Calculated properties

compound; space group; functional; remark; magnetic moment per formula unit [μB]
orthorhombic ZnAlSbTe; Pmm2; HSE06; -; 0.00
Gd4PtHg2Ga; Pmmm; PBEsol; another spin order may be lower; 28.50
monoclinic MnGe7SeTe7; Cm; PBEsol0; another spin order may be lower; 5.00
orthorhombic manganese platinum boride Mn3PtB4; Pmmm; r2SCAN; -; 0.00
rhombohedral MoPo3O9; R-3; r²SCAN+rVV10; -; 0.00
orthorhombic manganese cobalt boride MnCo2B; Pnma; PBE; -; 5.09
FeCoNi; P3m1; PBEsol; another spin order may be lower; 4.65
orthorhombic potassium copper fluoride KCuF4; Cmc21; HSE06+D3; -; 0.00